{"formula": "Co3Pt", "sg": "Pm-3m", "xc": "PBEsol", "net moment per formula unit [μB]": 5.49}
{"formula": "monoclinic CsCuFe2Cl8", "sg": "C2/m", "xc": "r2SCAN+U+rVV10", "magnetic moment per formula unit [μB]": 0.00}